Computed values

Compound	Theory	Remark	n-type Schottky barrier height [eV]	p-type Schottky barrier height [eV]
AlGaN2(0001)/PtGe2 interface	r2SCAN with HSE06 band edges	this method failed its lab check	1.89	2.29
film of ZrC(100) [Fm-3m] on Ga2AsP(100) [P-4m2] [zincblende (110)]	r2SCAN+rVV10 with HSE06 band edges	this method failed a lab check: a barrier's change between two metals on one substrate	0.360	1.40
Ga2AsP(110)/Ta interface	r2SCAN with HSE06 band edges	this method failed a lab check: a barrier's change between two contacts on one III–V crystal; this method failed a lab check: a barrier's change between two nitrides or other such compounds on Si or Ge	1.39	0.41
film of VTc(100) [Pm-3m] on AgSbF6(100) [Ia-3]	r2SCAN+rVV10 with HSE06 band edges	this method failed a lab check: a barrier's change between two metals on one substrate	0.168	3.17